ZrNbC2 [R-3m], dilute F solute
functional: DFT (r2SCAN)
enthalpy of solution of F substituting for C: -3.27 eV
E_sol(F_C) at the solubility limit: 1.31 eV
volume change per F atom substituting for C: 4.3 Å3